Computed values

Q: What does r2SCAN with spin–orbit coupling give for tetragonal Na2BaOTe in P4/mmm?
A: The hole-band spin splitting is 0.00 meV, the VB spin-splitting coefficient α is 0.00 eV Å, the conduction-band spin splitting is 0.00 meV and the linear spin-splitting coefficient of the conduction band is 0.00 eV Å.